C₆H₂₂Cl₇N₄Rh [#15] / r2SCAN+rVV10 shifted to the HSE06 gap / refractive index at 589 nm in a direction 8° from the a axis 1.77 / refractive index for 589 nm light polarised parallel to the b-axis 1.77 / refractive index approximately perpendicular to (001) at a wavelength of 589 nm 1.79